First-principles data

## RbSbCl4 in P2_1/c, No. 14
r2SCAN+rVV10 results
quadrupole coupling size (Sb): 275 MHz
highest NQR line (Sb): 81.8 MHz

## Li5AlS4 in P2_1/m, No. 11, n-type conduction
r2SCAN+SOC results
Seebeck coefficient at 900 K (doping 1e+18 per cm³): -636 μV/K
Seebeck coefficient at 900 K (doping 1e+19 per cm³): -439 μV/K
Seebeck coefficient at 900 K (doping 1e+20 per cm³): -252 μV/K
Seebeck coefficient at 900 K (doping 1e+21 per cm³): -101 μV/K

## Mg3RhAu in Cmcm, No. 63
DFT-r2SCAN results
wavelength (dip in reflectance): 570 nm
reflectance (dip in reflectance): 52 %

## ZnVO3 in Cmcm
r2SCAN+D3(BJ)-ATM results
net moment: 0.20 μB per atom